DFT results

crystal, symmetry, functional, result
MnZn7In15Sn8BiSb32, P1, r2SCAN+rVV10, bulk modulus 47 GPa
SbO2F, C2/c, r2SCAN shifted to the HSE06 gap, long-wavelength refractive index 1.86; ε∞ 3.45; index of refraction at 589 nm 1.90; long-wavelength birefringence 0.216; birefringence at 589 nm 0.253; Abbe number 23